Calculated properties

Pd6As2Se [C2/m] was studied in r2SCAN, where its number of 4p electrons per selenium atom in filled states equals 4.4 and its centroid of the occupied Se 4p PDOS (EF = 0) equals -3.91 eV.
amorphous Zn–In–Ge–O (21.1 at.% Zn, 16.4 at.% In, 5.6 at.% Ge and 56.9 at.% O) was studied in r2SCAN (remark: a learned potential made the glass), where its static dielectric constant equals 14.208.
Within LDA, the (100) surface plane of Ca2Cu2Ga [C2/c] (13.7 Å thick layer) is found to have a density of states within about 0.2 eV of the Fermi energy of 0.547 states/eV per atom.
The (010) surface plane of GaAlAsSb [Cm] (8.0 Å thick layer) was studied in r2SCAN, where its mean distance to the closest neighbouring atom equals 2.560 Å, its film thickness (nucleus to nucleus) equals 6.057 Å and its smallest interatomic separation equals 2.498 Å.
Within r2SCAN, the (001) surface plane of Ba9In4N [I4/m] (Ba9In4N-terminated, with Ba9In4N beneath) is found to have an outward shift δz of outer In atoms with respect to mid-slab of -0.20 Å and an outward shift δz of outer N atoms with respect to mid-slab of -0.26 Å.
Within r²SCAN+rVV10, Hg4Po3Te [P3121] is found to have a density of 9.97 g/cc, an energy above the lowest-energy combination of other phases of 4 meV per atom and an energy of cohesion of 1.67 eV/atom.
Pt2Si [I4/mmm] was studied in r2SCAN, where its maximum phonon energy equals 54 meV.
Within r2SCAN, CaSeO4 [Cmce] is found to have a Vzz(Ca) of 1.47 ×10²¹ V/m², a calcium electric field gradient (EFG) asymmetry parameter of 0.37, a magnitude of e²qQ/h at the Ca site of 1.45 MHz, a highest zero-field quadrupole resonance frequency of the Ca nuclei of 0.306 MHz, a Vzz(Se) of -0.87 ×10²¹ V/m² and a selenium electric field gradient (EFG) asymmetry parameter of 0.08.
Within r²SCAN+rVV10, ZnPb3O4 [Pmm2] is found to have a lowest ω_opt(Γ) (< 0 if imaginary) of 52.15 cm^-1.
Within r2SCAN, V3Cu [Cmmm] is found to have a relative increase in electrical resistivity with temperature at room temperature of 0.39 % per K, a resistivity ρ at T = 77 K of 2.8 micro-ohm cm, a 300 K resistivity of a 8 nm line along the most conductive of the three axes of 30 micro-ohm cm, a current-weighted carrier mean free path ℓ (300 K) of 3.5 nm, a Drude relaxation time at room temperature of 6.9 fs and a Wiedemann–Franz estimate of κe at room temperature of 28 W m-1 K-1.
Within an optimally tuned hybrid (PBE-based), Ruddlesden-Popper Ba2ZrS4 is found to have an optimally tuned short-range exact-exchange fraction of 29.3 % and a mean-square spread of the Wannier orbital chosen for optimal tuning of 2.70 Å².
Within r2SCAN, ZnPtF6 [R-3] is found to have a mh (∥ ab) of 4.7 mₑ and a hole eff. mass (c direction) of 2.9 mₑ.
Within r2SCAN, irarsite (IrAsS) [P213] (remark: signs depend on the cell's orientation) is found to have an electronic part of the linear electro-optic coefficient r41 of 0.06 pm/V.
NaYSiS4 [P21] (at 300 K) was studied in r2SCAN, where its median group speed of heat-carrying modes in the direction of poorest heat conduction equals 1.5 km s⁻¹ and its median lifetime of heat-carrying phonons along the direction of lowest thermal conductivity equals 4.7 ps.
Nb6Mo5Pt [Immm] was studied in SOGGA11, where its density of states within about 0.4 eV of the Fermi energy equals 0.599 states/eV per atom.
Experiment gives CuGaTe2 (I-42d) a formation enthalpy of -168.2 kJ/mol. Within PET-OMAD-S (machine-learned potential), chalcopyrite CuGaTe2 is found to have an enthalpy of formation of -0.22 eV/atom.